Q: What does PET-OMat-S (machine-learned potential) give for Nb₂WCN₂ in Amm2 ([010], [001] shear strain component = +3%)?
A: The wavenumber of the lowest-lying optical phonon at the Brillouin zone centre (negative if imaginary) is 154.0 cm-1.

Q: What does DFT-PBEsol give for Ca<sub>3</sub>Mg<sub>2</sub>Cu<sub>2</sub>As<sub>4</sub> in P-3m1, trigonal?
A: The wavenumber of the lowest-lying optical phonon at the Brillouin zone centre (negative if imaginary) is 62.26 cm-1, the lattice thermal conductivity (κ<sub>xx</sub> + κ<sub>yy</sub> + κ<sub>zz</sub>)/3 at room temperature is 3.921 W/m-K, the in-plane (⊥ c) lattice thermal conductivity at room temperature is 4.686 W/m-K, the c-axis phonon thermal conductivity κ<sub>ph</sub> at room temperature is 2.392 W/m-K and the κ<sub>l</sub>,avg (300 K, no isotope scattering) is 3.957 W/m-K.

Task: estimate the DFT-PBEsol result for ordered GaAs<sub>0.25</sub>Sb<sub>0.75</sub> in R3m, rhombohedral.
Answer: wavenumber of the lowest-lying optical phonon at the Brillouin zone centre (negative if imaginary) 37.21 cm-1

Q: What does DFT-PBEsol give for L10 AuCu in P4/mmm (-2% uniaxial strain along [100])?
A: The wavenumber of the lowest-lying optical phonon at the Brillouin zone centre (negative if imaginary) is 136.6 cm-1.

Q: What does r²SCAN+D3(BJ) give for NbSnS<sub>2</sub>Se<sub>2</sub> in P-3m1, trigonal (biaxial ε<sub>∥</sub> = +1.2%, (0001) plane)?
A: The wavenumber of the lowest-lying optical phonon at the Brillouin zone centre (negative if imaginary) is 29.47 cm-1.

Task: estimate the DFT-r2SCAN result for SrPb<sub>2</sub>Se<sub>3</sub> in P-3m1, trigonal.
Answer: wavenumber of the lowest-lying optical phonon at the Brillouin zone centre (negative if imaginary) 41.83 cm-1, lattice thermal conductivity (κ<sub>xx</sub> + κ<sub>yy</sub> + κ<sub>zz</sub>)/3 at room temperature 1.007 W/m-K, in-plane (⊥ c) lattice thermal conductivity at room temperature 1.019 W/m-K, c-axis phonon thermal conductivity κ<sub>ph</sub> at room temperature 0.982 W/m-K and κ<sub>l</sub>,avg (300 K, no isotope scattering) 1.009 W/m-K

Q: What does DFT-r2SCAN give for HfPb2 in P4/nmm?
A: The wavenumber of the lowest-lying optical phonon at the Brillouin zone centre (negative if imaginary) is 22.09 cm-1.

Task: estimate the DFT-r2SCAN result for Sn3Ge4C in P3m1 (-1% uniaxial strain along [0001]).
Answer: wavenumber of the lowest-lying optical phonon at the Brillouin zone centre (negative if imaginary) 32.62 cm-1

Q: What does DFT-PBEsol give for alpha-ThSi2-type LaGe<sub>2</sub> (+0.5% uniaxial deformation along [001])?
A: The wavenumber of the lowest-lying optical phonon at the Brillouin zone centre (negative if imaginary) is 56.10 cm-1.

Task: estimate the r²SCAN+D3(BJ) result for β-Y2Si2O7 in C2/m (+1.5% biaxial strain in the (100) plane).
Answer: wavenumber of the lowest-lying optical phonon at the Brillouin zone centre (negative if imaginary) 112.8 cm-1, ε<sub>∞</sub> (isotropic average) 3.049 and directionally averaged long-wavelength refractive index 1.746
When unstrained Y2Si2O7 (phase not stated) is measured, the refractive index is 1.738 (at 589 nm, middle principal value).

Task: estimate the DFT-r2SCAN result for Sr2Ca2Ru4SiGe3 in I4mm (+2.4% biaxial strain in the (001) plane).
Answer: wavenumber of the lowest-lying optical phonon at the Brillouin zone centre (negative if imaginary) 95.60 cm-1

Task: estimate the DFT-r2SCAN result for Ag<sub>2</sub>Al<sub>2</sub>Se<sub>2</sub>TeS in P1, triclinic (at a pressure of 2 GPa).
Answer: wavenumber of the lowest-lying optical phonon at the Brillouin zone centre (negative if imaginary) 35.75 cm-1, ε<sub>∞</sub> (isotropic average) 6.441 and directionally averaged long-wavelength refractive index 2.538

Task: estimate the SevenNet-l3i5 (machine-learned potential) result for Zr<sub>2</sub>Ir<sub>3</sub>In<sub>2</sub> in R-3m, rhombohedral.
Answer: wavenumber of the lowest-lying optical phonon at the Brillouin zone centre (negative if imaginary) 60.84 cm-1

Task: estimate the DFT-HSE06 result for BaAuO<sub>2</sub> in P6<sub>3</sub>/mmc, hexagonal (+1.12% shear deformation between [0001] and [11-20]) (remark: doubtful: the run may have ended in a false, metastable or unconverged electronic or spin state).
Answer: wavenumber of the lowest-lying optical phonon at the Brillouin zone centre (negative if imaginary) -529.8 cm-1

Q: What does rVV10 give for SnMoS<sub>4</sub> in Cm, monoclinic?
A: The wavenumber of the lowest-lying optical phonon at the Brillouin zone centre (negative if imaginary) is 56.44 cm-1.

Q: What does DFT-HSE06 give for TaWMo<sub>4</sub> in Cmmm, orthorhombic (biaxial ε<sub>∥</sub> = -3%, (010) plane)?
A: The wavenumber of the lowest-lying optical phonon at the Brillouin zone centre (negative if imaginary) is 139.4 cm-1.